DFT results

r2SCAN+rVV10 run on Ga8As7N (space group F-43m) finished: Wad on Zn(0001) (r²SCAN+rVV10) = 1.01 J m-2
HISS run on Ta6WMo (space group I4/mmm), (100) surface, 11.4 Å film (remark: doubtful) finished: near-Fermi-level density of states (DOS, window half-width ≈ 0.2 eV) = 0.780 states/eV per atom
DFT-r2SCAN run on Y3CoGa3Sn2 (space group P-62m) finished: shortest Co–Ga distance = 2.64 Å, shortest Y–Co distance = 2.72 Å, shortest Ga–Sn distance = 2.94 Å
DFT-r2SCAN run on Au2In4Pb (space group I4mm) finished: near-Fermi-level density of states (DOS, window half-width ≈ 0.2 eV) = 0.435 states/eV per atom
DFT-r2SCAN run on Zr3CoBi (space group P2_1/m) finished: G = 43.8 GPa, E-modulus = 115 GPa, lateral contraction ratio ν = 0.31, density ρ = 8.47 g/cm3, bulk modulus B = 102 GPa, universal elastic anisotropy index = 0.55
DFT-r2SCAN run on Ca3SiO4Br2 (space group P-1) finished: B/G ratio = 2.99, longitudinal wave speed cL = 4.77 km/s, speed of sound (transverse waves) = 2.30 km/s, Debye-averaged speed of sound = 2.58 km/s, Debye temperature (ΘD) = 294 K, minimum lattice thermal conductivity = 0.76 W/m-K
DFT-r2SCAN run on SrCuSF (space group P4/nmm), (100) surface, ending in SrCuSF over SrCuSF finished: vertical relaxation of surface strontium (negative towards the centre of the slab) = -0.11 Å, vertical relaxation of surface copper (negative towards the centre of the slab) = -0.55 Å, vertical relaxation of surface sulfur (negative towards the centre of the slab) = 0.08 Å, vertical relaxation of surface fluorine (negative towards the centre of the slab) = 0.28 Å
r2SCAN + SOC run on Ca2Al(SO4)2ClF2·4H2O (space group I4/m), hole carriers (remark: The holes are so heavy that they may hop rather than move in bands, which the calculation assumes) finished: thermoelectric power at 300 K and a carrier density of 1e+18 cm⁻³ = 761 μV/K, thermoelectric power at 300 K and a carrier density of 1e+19 cm⁻³ = 562 μV/K, thermoelectric power at 300 K and a carrier density of 1e+20 cm⁻³ = 364 μV/K, thermoelectric power at 300 K and a carrier density of 1e+21 cm⁻³ = 167 μV/K